DFT results

At the r²SCAN with hybrid band edges level, the a-Ti0.6Ta0.4O1.89N0.21/GaN heterojunction (remark: a learned potential made the glass) shows a hole tunneling barrier of 0.528 eV. At the r²SCAN+U level, Tl2Ni2O7 (space group No. 74) shows a B0 of 200 GPa.